First-principles data

| crystal | symmetry | system | theory | remark | result |
|---|---|---|---|---|---|
| KCeSe4 | P4/nbm, #125 | - | r2SCAN+rVV10 | - | energy above hull 21 meV/atom; cohesive energy 4.04 eV/atom; density 4.91 g/cm³ |
| YCuZnP2 | P3m1 | - | r2SCAN+SOC | - | valence spin splitting 0.00 meV; valence spin splitting coefficient α 0.07 eV Å; conduction spin splitting 0.00 meV |
| MgCd3Zn2O6 | Pm, #6 | substitutional Cu impurity at the Zn site (site 1 of 2), 1 in 4 | DFT (r2SCAN) | - | lattice constant a 5.792 Å; lattice constant b 3.423 Å; lattice constant c 8.418 Å; mean distance from the doped site to its 4 nearest neighbours 2.033 Å; change in volume per atom -0.086 % |
| CsLi2TeI | I4mm, #107 | - | r2SCAN+rVV10 | - | quadrupole coupling size (I) 33.2 MHz; highest NQR line (I) 9.97 MHz |
| C9H10N4O | P-1, #2 | - | r2SCAN+rVV10 | - | field gradient Vzz (O) 17.0 ×10²¹ V/m²; field gradient's asymmetry (O) 0.75; quadrupole coupling size (O) 10.5 MHz; highest NQR line (O) 2.90 MHz |
| AlB2-type YB2 | P6/mmm | at 600 K | DFT (r2SCAN) | metallic, and in good metals electrons carry most of the heat; by r2SCAN, their part is 50 W/(m K) at 300 K; the lattice part leaves out scattering by electrons, so may be too high | lattice thermal conductivity (a) 16 W/(m K); lattice thermal conductivity (b) 16 W/(m K); lattice thermal conductivity (c) 24 W/(m K) |
| CsCu2SnCl8 | P-1, #2 | - | hybrid DFT (HSE06) | - | theoretical band gap 0.9 eV |
| GaSeI | Pca21 | - | r2SCAN+rVV10 | - | hole density of states mass 2.0 m_e; effective density of valence states at 300 K 6.9e+19 per cm³; distance to the next valence band 0.02 eV |
| NaTlCO3 | C2/m, #12 | - | DFT (r2SCAN) | - | electron mass (at 15° from the normal to the ab plane) 0.23 m_e; electron mass (along b) 0.60 m_e; electron mass (at 15° from a) 1.9 m_e |
| spinel CdIn2O4 | Fd-3m | at 300 K | DFT (r2SCAN) | - | frequency below which heat is carried (50%) 43 cm-1; frequency below which heat is carried (90%) 138 cm-1 |
| Ti3GeC2 MAX phase | - | - | OFR2 | - | elastic constant C33 346 GPa; elastic constant C44 136 GPa; elastic constant C66 137 GPa |
| interface between TiAl(101) and Si-terminated W5Si3(110) (W5Si3 structure) | - | - | r2SCAN+rVV10 | - | spacing 1.74 Å |
| chalcopyrite AgInTe2(001)/tetragonal CuInS2(110) heterointerface | - | - | r2SCAN+rVV10 with HSE06 band edges | - | valence offset (film less substrate) 0.555 eV; conduction offset (film less substrate) 0.163 eV |
| FeCo5Ga2 | I4/mmm, #139 | - | DFT (r2SCAN) | - | density of states within about 0.2 eV of the Fermi level 0.437 states/eV per atom; spin polarisation near the Fermi level -27.97 %; largest spin moment on one atom 3.035 μB |
| ordered Sn0.25Si0.75 | P3m1, #156 | -1% uniaxial strain along [0001] | hybrid DFT (HSE06) | - | theoretical band gap 0.5 eV |
| monoclinic HfTe3(001)/tetragonal AcOCl(001) | - | - | r2SCAN+rVV10 | - | shortest distance across 3.71 Å; interface dipole -0.0825 eV |
| CaMnSiO4 | Cmcm, #63 | - | r2SCAN+U | - | volume 12 Å³ per atom |
| NaGe2N3 | Cmc2_1, #36 | - | DFT (r2SCAN) | - | distance to the next valence band 0.00 eV |
| orthorhombic antimony(III) selenide | - | -2% biaxial strain in the (010) plane | SevenNet-0+D3(BJ) (machine-learned potential) | - | lowest optical phonon at the zone centre (negative if imaginary) 19.94 cm⁻¹ |
| YThAs2 | I41/amd | - | r2SCAN+rVV10 | - | density 7.58 g/cm³; energy above competing phases 9 meV/atom; cohesive energy 5.91 eV/atom; states at Fermi level 0.38 per eV per atom |
| BaFe3(PO4)3 | Imma, #74 | - | r2SCAN+U | - | field gradient Vzz (Ba) 12.4 ×10²¹ V/m²; field gradient's asymmetry (Ba) 0.18; quadrupole coupling size (Ba) 70.9 MHz; highest NQR line (Ba) 35.7 MHz |
| MgFe6Ge6 | P6/mmm | (10-11) surface, 11.3 Å film | DFT-PBEsol | - | mean distance to the nearest neighbour 2.436 Å; distance between the film's outermost nuclei 10.40 Å; shortest distance between two atoms 2.293 Å |
| La4CoZn2 | P2_1/m, #11 | - | DFT (r2SCAN) | - | states at the Fermi level 0.83 per eV per atom |
| Ag2BeSnSe4 | I-42m, #121 | at 300 K | r2SCAN+rVV10 | - | median free path (heat carriers) 6.1 nm; median speed (heat carriers) 1.6 km/s; median lifetime (heat carriers) 3.5 ps |